Q: What does r2SCAN+rVV10 with HSE06 band edges give for P63/mmc WSe2(0001) on R-3 CaPdF6(01-12)?
A: The valence band offset (WSe2 relative to CaPdF6) is 3.71 eV and the conduction band offset (WSe2 relative to CaPdF6) is 0.686 eV.

Q: What does DFT-r2SCAN give for Al9 Gd2 Ir3 (Cmcm, no. 63)?
A: The log-log slope of magnetic moment versus volume is 0.08 and the bulk modulus −V(∂P/∂V) is 137 GPa.

Q: What does r2SCAN + SOC give for Co1 Ge1 Rh1 Zn1 (F-43m, no. 216)?
A: The magnetocrystalline anisotropy constant is -0.49 MJ/m³ and the magnetic anisotropy ΔE is -0.15 meV per magnetic atom.

Q: What does DFT-r2SCAN give for Sr8Ni3N8 (C2/m)?
A: The convex hull distance ΔE_hull is 92 meV atom⁻¹, the cohesive energy per atom is 4.13 eV/atom and the crystallographic density Dx is 4.64 g/cm3.

Q: What does DFT-r2SCAN give for Ga5As2Sb3 (I-4m2)?
A: The lowest zone-center optical phonon frequency (negative if imaginary) is 49.45 cm⁻¹, the κl,avg (300 K) is 19.07 W/(m·K), the κph(300 K) perpendicular to the c axis is 21.50 W/(m·K) and the direction-averaged lattice contribution to the thermal conductivity at 300 K with every element isotopically pure is 19.44 W/(m·K).

Q: What does r2SCAN+U give for Al1 Mn1 O5 Y1 (Pbam, no. 55) (at 600 K)?
A: The lattice component of thermal conductivity (κl) is 7.1 W/(m·K), the lattice thermal conductivity without isotope scattering is 7.1 W/(m·K), the κL at 100 nm grain size is 5.2 W/(m·K), the thermal diffusivity due to phonons is 2.0 mm²/s, the CV is 3.56 MJ/(m³ K) and the anharmonic phonon linewidth as a percentage of phonon frequency (weighted by heat capacity) is 2.2.

Task: estimate the DFT-r2SCAN result for tetragonal BiCoO3 (P4mm, no. 99).
Answer: antiferromagnetic transition temperature 438 K, mean-field critical temperature 676 K, Curie-Weiss temperature θCW -781 K, spin-wave bandwidth 93 meV, highest magnon speed 38 km/s and minimum spin-wave velocity 22 km/s
As measured, it has a Néel temperature of 470 K (perovskite, approximate, C-type order).

Q: What does r2SCAN+rVV10 give for rhombohedral CaCN2(01-12) covered by cubic HfRu(110) (remark: this method failed a lab check: work of separation)?
A: The ideal work of separation is 1.15 J/m2.

Q: What does r2SCAN+rVV10 give for a neutral Ba vacancy in Ba5In4Te4S7 (Imm2) (site 2a at 0 0 0, Ba-rich)?
A: The E_f is 7.0 eV.

Q: What does r2SCAN+rVV10 give for ordered HgSe0.8S0.2 (R3m, no. 160)?
A: The mean Hg Bader volume is 26.9 Å³, the mean Se Bader volume is 30.4 Å³ and the mean S Bader volume is 27.1 Å³.

Q: What does r2SCAN+rVV10 give for the InSiS3 bilayer?
A: The normal interface stiffness (Knn) is 47.8 GPa/nm, the interlayer shear force constant per unit area is 10.1 GPa/nm and the interlayer distance between facing atomic planes is 3.201 angstrom.

Task: estimate the DFT-r2SCAN result for Sc2Ni3Si2 (Pbam).
Answer: worst-axis ρ0λ 47.5 ×10⁻¹⁶ Ω m²

Task: estimate the r2SCAN+D3(BJ)-ATM result for ordered In0.25Ga0.25Al0.5Sb0.5As0.5 (Cm, no. 8) (remark: doubtful).
Answer: average high-frequency dielectric constant 11.32 and directionally averaged long-wavelength refractive index 3.365

Task: estimate the r2SCAN+U result for Cu1 Fe4 O20 Sr10 (I4/m, no. 87).
Answer: degree of transport spin polarisation 100 %

Task: estimate the DFT-r2SCAN result for Ba3ScSn2O9 (P-3m1).
Answer: total ms (with SOC) 1.00 μB per formula unit

Task: estimate the r2SCAN+U result for alpha-Co2P2O7 (P21/c) (at 300 K).
Answer: lattice thermal conductivity κL in the a direction 4.0 W/(m·K), κph ∥ b 3.2 W/(m·K) and c-axis phonon thermal conductivity kph 3.9 W/(m·K)